Tl2TaSCl5 (I4mm); HSE06; computed band gap: 2.9 eV
stannite Cu2CdGeSe4 (I-42m), (001) surface, ending in half a plane of Cu over 2 Se, from the bulk band edges; HSE06; surface electron affinity χ: 4.4 eV
AlInAs2(001) [zincblende (100)] on LaCuO2(01-12); r²SCAN+rVV10; work of interfacial separation: 0.87 J/m²; closest atomic contact across the interface: 2.22 Å; dipole-induced potential shift at the interface: 1.34 eV
Bi2ZnNi9 (P4/mmm, No. 123); PBEsol; B0: 174 GPa